Simulation summary

1. F1 S1 Sb1 [#33], neutral point defect Va_Sb: r²SCAN+rVV10 change in net magnetic moment per vacancy 0.00 μB
2. As3 Ca2 Mn2 Na1 O12 [#142], neutral point defect Va_O: r²SCAN+U change in net magnetic moment per vacancy 0.00 μB
3. Mg1 S1 Se1 Zn1 [#156], neutral point defect Va_Zn: r²SCAN change in net magnetic moment per vacancy 1.94 μB
4. Ba1 Ca1 Te2 [#166], neutral point defect Va_Te: r²SCAN+rVV10 change in net magnetic moment per vacancy 1.02 μB
5. Ba1 In9 Ir2 [#191], neutral point defect Va_In: r²SCAN change in net magnetic moment per vacancy 0.00 μB
6. Cr3 Li4 O16 Sc1 Si4 [#3], neutral point defect Va_O: r²SCAN+U change in net magnetic moment per vacancy 0.00 μB
7. BiScSe3 [Pnma], neutral Bi vacancy: r²SCAN+rVV10 change in net magnetic moment per vacancy 1 μB
8. Au3 Ba1 Bi3 [#176], neutral point defect Va_Bi: r²SCAN change in net magnetic moment per vacancy 0.00 μB